[DFT (r2SCAN)] MgMnCrS4 in C2/c: total moment μ_tot = 0.00 μB per formula unit
[r2SCAN+rVV10] monoclinic Tl2Cu2HfO4 in C2/m: total moment μ_tot = 0.00 μB per formula unit
[revTPSS] Fe3Pt2Ni3 in P-4m2 (remark: another spin order may be lower): total moment μ_tot = 11.65 μB per formula unit
[DFT (r2SCAN)] orthorhombic PdPtBe4B4 in Pmmm: total moment μ_tot = 0.00 μB per formula unit
[DFT (r2SCAN)] trigonal ScGeSbO6 in P312: total moment μ_tot = 0.00 μB per formula unit
[hybrid DFT (HSE06)] MgZnGeO4 in Imma: total moment μ_tot = 0.00 μB per formula unit
[r2SCAN+U] rhombohedral KNa2PuCl6 in R3: total moment μ_tot = 5.0 μB per formula unit
[BEEF-vdW] Ni4Mo3WO16 in C2 (remark: another spin order may be lower): total moment μ_tot = 8.00 μB per formula unit
[hybrid DFT (HSE06)] LiYW2O8 in C2/c: total moment μ_tot = 0.00 μB per formula unit
[DFT (r2SCAN)] tetragonal Co2B (dicobalt boride) in I4/mcm: total moment μ_tot = 2.65 μB per formula unit
[DFT-PBE] tetragonal Ba3Fe2O5Se in P4/mmm (remark: another spin order may be lower): total moment μ_tot = 8.35 μB per formula unit
[DFT (r2SCAN)] tetragonal Ni3Co4Ga in P4/mmm (remark: another spin order may be lower): total moment μ_tot = 8.81 μB per formula unit